A Mg-on-In substitution (Mg<sub>In</sub>) in W<sub>2</sub>InCuO<sub>8</sub> in C2/c, monoclinic (under the most favorable growth conditions for the defect) was studied in r2SCAN with HSE06 band edges, where its formation energy with Fermi level at valence band top (charge 0) equals 0.45 eV and its formation energy with Fermi level at valence band top (charge -1) equals 0.54 eV. Free carriers (electrons) in Mg<sub>3</sub>PN in P4/mbm, tetragonal was studied in HSE06 with spin–orbit coupling, where its highest power factor over relaxation time (with a coefficient of at least 100 microvolt per K, 300 K) equals 6.0 ×10¹⁰ W/(m K² s), its highest power factor over relaxation time (with a coefficient of at least 100 microvolt per K, 600 K) equals 24 ×10¹⁰ W/(m K² s) and its highest power factor over relaxation time (with a coefficient of at least 100 microvolt per K, 900 K) equals 53 ×10¹⁰ W/(m K² s). Within hybrid DFT (HSE06), MgIn2N2 in R-3m is found to have an assured density-of-states mass of the holes in HSE06 of 3.82 mₑ. melt-quenched amorphous Si<sub>21.7</sub>Zr<sub>8.9</sub>B<sub>8.1</sub>O<sub>36.7</sub>N<sub>24.5</sub> was studied in r2SCAN+rVV10 (remark: a learned potential made the glass), where its longitudinal speed of sound equals 6.58 km/s and its transverse speed of sound equals 3.71 km/s. Within DFT (r2SCAN), RhTiHf in P4/nmm, tetragonal is found to have an interband ε2 (3 eV) of 15 and an interband ε2 (5 eV) of 10. AmZnFrTe<sub>3</sub> in Cmcm, orthorhombic was studied in r2SCAN+rVV10, where its formation energy equals -1.1 eV/atom. Within r2SCAN+rVV10, the (001) face of ScSe<sub>2</sub> in C2/m, monoclinic (thickness t = 20.9 Å) is found to have a surface electron affinity of 4.5 eV. Within DFT (r2SCAN), the (103) face of Mn<sub>2</sub>BaSb<sub>2</sub> in I4/mmm, tetragonal is found to have a surface ionization energy of 3.9 eV. Rb2Pt in Fm-3m was studied in hybrid DFT (HSE06), where its theoretical band gap equals 2.3 eV. Within DFT (r2SCAN), SrAsH in P21/m is found to have a hole mass (along b) of 0.43 m_e, a hole mass (at 5° from [10−1]) of 0.45 m_e and a hole mass (at 17° from [101]) of 0.51 m_e. diamond(111) contacted by EuSi<sub>2</sub> was studied in DFT (r2SCAN), where its interface energy equals 3.21 J/m². Within hybrid DFT (HSE06), an Y-on-Al substitution next to a Ga-on-Al substitution (Y<sub>Al</sub>–Ga<sub>Al</sub>) in wurtzite aluminium nitride (remark: at or just beyond a band edge in HSE06) is found to have a transition level above valence band (0/-1) of 5.85 eV and a transition level below conduction band (0/-1) of -0.25 eV. BeMn<sub>6</sub>Nb<sub>6</sub>Si<sub>3</sub>As<sub>2</sub> in P2<sub>1</sub>/m, monoclinic was studied in DFT (r2SCAN), where its shear modulus equals 111 GPa and its Young's modulus equals 273 GPa. A Cu self-interstitial (Cu<sub>i</sub>) in CuKS in Pnma, orthorhombic was studied in hybrid DFT (HSE06), where its transition level above valence band (+1/0) equals 2.34 eV, its transition level below conduction band (+1/0) equals 0.60 eV, its transition level above valence band (0/-1) equals 2.57 eV and its transition level below conduction band (0/-1) equals 0.37 eV. Within DFT (PBEsol), GaSr<sub>4</sub>Si<sub>3</sub> in Pmm2, orthorhombic is found to have a formation energy of -0.5 eV/atom. A15 AuV<sub>3</sub> (-1.2% equibiaxial strain in (001)) was studied in DFT (r2SCAN), where its lowest optical phonon at the zone centre (negative if imaginary) equals 76.87 cm⁻¹.